DFT results

At the optB88-vdW level, Ag2AuIr in Pmm2 shows a cell volume of 67.32 Å³ and a number of atoms in the cell of 4.